- CdHg2STe2 in Imm2, (100) surface, film thickness 6.7 Å: rev-vdW-DF2 (remark: doubtful: it includes the strain energy of another functional's geometry) surface energy 0.3 J/m2
- cuprous aluminate (CuAlO2) in I-42d, (102) surface: r2SCAN surface energy 1.3 J/m2
- LuCuGe in P-6m2, (10-12) surface: r2SCAN surface energy 1.4 J/m2
- barium zinc oxysulfide (BaZnOS) in Pca2_1, (100) surface, film thickness 15.6 Å: r2SCAN surface energy 0.4 J/m2
- GaAlAsP in R3m, (11-20) surface: r2SCAN surface energy 0.8 J/m2
- Sr3Ga3N5 in P-1, (10-1) surface, Sr termination above Ga: r2SCAN surface energy 0.9 J/m2
- La3SnO2 in I4/mmm, (001) surface: r2SCAN surface energy 0.8 J/m2
- Ti6ON2 in P4_2/mnm, (102) surface: r2SCAN surface energy 2.6 J/m2
- ScInTe3 in Cmc2_1, (010) surface, Te termination above Te and In: r2SCAN+rVV10 surface energy 0.1 J/m2
- Ti2NbPd in P4/mmm, (110) surface, film thickness 11.2 Å: optB86b-vdW (remark: doubtful: it includes the strain energy of another functional's geometry) surface energy 2.3 J/m2
- InAlAsSb in Pmn2_1, (110) surface, film thickness 11.2 Å: HSE06 surface energy 0.5 J/m2
- Li2CaB3 in Cmcm, (010) surface: r2SCAN+rVV10 surface energy 0.9 J/m2
- HfNbO3N in P2_1, (111) surface: r2SCAN surface energy 1.4 J/m2
- MgZrOsSn in F-43m, (100) surface: r2SCAN surface energy 1.4 J/m2
- half-Heusler ScNiSb, (111) surface, spin-restricted: r2SCAN+rVV10 (remark: may be polar) surface energy 1.9 J/m2
- BeAl2Se4 in Fd-3m, (111) surface: PBEsol (remark: may be polar) surface energy 0.9 J/m2
- LiAgF4 in C2/c, (20-1) surface: r2SCAN surface energy 0.4 J/m2
- VFeSi in P-62m, (122) surface: r2SCAN surface energy 2.4 J/m2
- Ca3PbTi4O12 in Pm, (010) surface: r2SCAN+rVV10 surface energy 1.2 J/m2
- CsNi2CoO6 in P-31m, (0001) surface, spin-restricted: r2SCAN+U+rVV10 surface energy 0.5 J/m2
- Pt2NiAl in I4/mmm, (112) surface: r2SCAN+rVV10 surface energy 2.0 J/m2
- MgHf3N in Cmcm, (110) surface, film thickness 6.3 Å: BEEF-vdW (remark: doubtful: it includes the strain energy of another functional's geometry) surface energy 2.1 J/m2
- Rb2NiAuO4 in Amm2, (011) surface: r2SCAN surface energy 0.2 J/m2
- Ta2Au in P42/mnm, (210) surface: r2SCAN surface energy 2.5 J/m2